DFT results

Calculations on Ca6As2Cl3Br3 (P-4m2) with GGA-PBEsol yield a unit cell volume of 385.7 Å³, a number of formula units Z of 1 and a volume per atom of 27.55 Å³.